First-principles data

We ran DFT (r2SCAN) on Al4Pt3IrTa4 (Amm2) (at 10 GPa) and found that its cell volume per atom is 15.1 Å3/atom.
When Ta3Te2Se4 (P3m1) is calculated with hybrid DFT (HSE06), the computed bandgap energy is 0.00 eV.
When β-zinc metaphosphate is calculated with DFT (r2SCAN) (remark: signs depend on the cell's orientation), the NLO coefficient d13 is 0.38 pm/V, the NLO coefficient d11 is -0.34 pm/V, the NLO coefficient d32 is 0.09 pm/V, the NLO coefficient d33 is 0.07 pm/V, the NLO coefficient d31 is -0.03 pm/V and the NLO coefficient d12 is 0.00 pm/V.
When the Cmcm BaCu4S3(011)/Pm-3m barium stannate (110) heterointerface is calculated with r2SCAN+rVV10 with HSE06 band edges, the valence band offset of BaCu4S3 with respect to BaSnO3 is 3.03 eV and the conduction band offset of BaCu4S3 with respect to BaSnO3 is 1.31 eV.
We ran DFT (r2SCAN) on Pd6Ag2BAs (R-3) and found that its arsenic 4s occupation number per atom is 1.6, its arsenic 4s band centre (filled states only, Fermi level at zero) is -12.22 eV, its arsenic 4p occupation number per atom is 3.6 and its arsenic 4p band centre (filled states only, Fermi level at zero) is -4.65 eV.
When Pu2F5 (C2/c) is calculated with DFT (r2SCAN), the C44 is 40.4 GPa, the C55 is 41.4 GPa, the C66 is 36.7 GPa, the C15 is 9.0 GPa, the C25 is 4.2 GPa and the C35 is 2.1 GPa.
When Bi2Ca2NaK (P4mm) is calculated with r2SCAN+rVV10, the E_hull is 74 meV/atom, the atomisation energy per atom is 2.71 eV/atom, the crystal density is 4.07 g/cm^3 and the energy of formation including the spin-orbit interaction is -0.766 eV/atom.
When Bi2CeCs3S6 (C2/m) is calculated with r2SCAN+rVV10, the E_hull is 0.0 meV/atom, the atomisation energy per atom is 3.86 eV/atom, the crystal density is 5.20 g/cm^3 and the energy of formation including the spin-orbit interaction is -1.278 eV/atom.
We ran DFT (r2SCAN) on Ti6AgIn5 (Cmmm) and found that its magnetization M is 0.00 Bohr magnetons per atom.
We ran r2SCAN+U on VRh11O18 (P3) (remark: the magnetic order is undecided) and found that its maximum local magnetic moment is 1.50 μB, its volume magnetization μ0M is 0.07 T and its lowest energy among non-FM spin configurations, referenced to FM is 0.0 meV per magnetic atom.
We ran r2SCAN+U on PtCuBi2O6 (P21/c) and found that its TN is 15 K, its molecular-field ordering temperature is 32 K, its θCW is -6.3 K, its width of the magnon spectrum is 23 meV and its maximum spin-wave velocity is 9.2 km s⁻¹.
When C15H13Cl3N3NdO (P-1) is calculated with r2SCAN+rVV10, the E_form is -0.39 eV/atom.
We ran DFT (r2SCAN) on IrLa4Si (P21/m) and found that its ρλ product along the least favorable axis is 33.6 ×10⁻¹⁶ Ω m² and its transport spin polarisation is 3 %.
We ran DFT (r2SCAN) on BaSrMgTaO6 (F-43m) and found that its magnetization M is 0.10 Bohr magnetons per atom.
When germanium carbide (GeC) (R-3m) (-1.5% biaxial strain in the (0001) plane) is calculated with DFT (r2SCAN), the lattice parameter a is 3.180 Å, the c is 16.44 Å, the crystal density is 5.859 g/cm^3, the average nearest-neighbor distance ⟨dNN⟩ is 1.773 Å, the shortest Ge–neighbor distance in the first coordination shell is 1.974 Å and the largest Ge–ligand distance in the first coordination shell is 1.974 Å.
We ran DFT (r2SCAN) on Mo2Ti3Si3 (Amm2) and found that its ωp,mid/ωp,max (principal values) is 0.64, its solar absorptance of a flat surface is 43 %, its T_vis (daylight, 10 nm thick film) is 21 %, its plasmonic quality factor −ε1/ε2 at 633 nm is 0.00, its R(633 nm) is 55 % and its reflectance difference between polarizations at 633 nm is 5 points.